First-principles data

## orthorhombic HfZrTa₂Si₂ (space group Fmm2)
PET-MAD-S 1.6 (machine-learned potential) results
shear modulus (Hill average): 91.91 GPa
Young's modulus (Hill average): 229.1 GPa
Poisson's ratio (Hill average): 0.246
longitudinal speed of sound in a polycrystal: 4.981 km/s
transverse speed of sound in a polycrystal: 2.891 km/s
elastic Debye temperature: 369.2 K

## tetragonal NaCaIrH₆ (space group P4₂/mmc)
MACE-MPA-0 (machine-learned potential) results
shear modulus (Hill average): 29.94 GPa
Young's modulus (Hill average): 73.77 GPa
highest zone-centre vibration of the computed cell: 2086 cm⁻¹
energy relative to the F-43m order: 7.205 meV/atom
Poisson's ratio (Hill average): 0.232
longitudinal speed of sound in a polycrystal: 4.335 km/s

## orthorhombic ZnAlNO (space group Pca2₁)
GGA-PBEsol results
shear modulus (Hill average): 75.67 GPa
Young's modulus (Hill average): 197.7 GPa
Poisson's ratio (Hill average): 0.306
longitudinal speed of sound in a polycrystal: 7.663 km/s
transverse speed of sound in a polycrystal: 4.051 km/s

## rhombohedral BaAl₂GeO₆ (space group R3̄)
GGA-PBEsol results
shear modulus (Hill average): 58.03 GPa
Young's modulus (Hill average): 149.7 GPa
elastic constant C11: 290.1 GPa
elastic constant C12: 78.21 GPa
elastic constant C13: 35.64 GPa

## tetragonal Ba₄LiZn₃Ge₄ (space group I4̄2m)
PET-OMat-S (machine-learned potential) results
shear modulus (Hill average): 19.92 GPa
Young's modulus (Hill average): 49.01 GPa
elastic constant C11: 71.04 GPa
elastic constant C12: 12.10 GPa
elastic constant C13: 16.91 GPa
elastic constant C33: 43.51 GPa

## trigonal SrCd₂F₆ (space group P3̄1m)
PET-MAD-S 1.6+D3(BJ) (machine-learned potential) results
shear modulus (Hill average): 16.01 GPa
Young's modulus (Hill average): 44.09 GPa
elastic constant C11: 93.62 GPa
elastic constant C12: 65.45 GPa
elastic constant C13: 55.98 GPa
elastic constant C33: 53.24 GPa

## tetragonal CdHg₂Zn₂Se₅ (space group I4̄m2)
PET-OMat-S (machine-learned potential) results
shear modulus (Hill average): 18.64 GPa
Young's modulus (Hill average): 49.41 GPa
elastic constant C11: 76.39 GPa
elastic constant C12: 24.36 GPa
elastic constant C13: 40.00 GPa
elastic constant C33: 63.11 GPa

## orthorhombic BeCd₃Se₂Te₂ (space group Pmm2)
GGA-PBEsol results
shear modulus (Hill average): 17.94 GPa
Young's modulus (Hill average): 48.14 GPa
Poisson's ratio (Hill average): 0.342
longitudinal speed of sound in a polycrystal: 3.637 km/s
transverse speed of sound in a polycrystal: 1.782 km/s

## trigonal La₂GeBr₂ (space group P3̄m1), keeping the La₂SiBr₂ lattice
vdW-DF-C09 results
shear modulus (Hill average): 17.43 GPa
Young's modulus (Hill average): 44.56 GPa
elastic constant C11: 73.00 GPa
elastic constant C12: 27.86 GPa
elastic constant C13: 22.75 GPa